Simulation summary

Hf4ZnC2N (R-3m) by r2SCAN => heat of formation -1.13 eV atom⁻¹
Sc3FePd2 (P4/mmm) by r2SCAN => Curie point temperature 726 K, mean-field critical temperature 1030 K, θ_CW 1030 K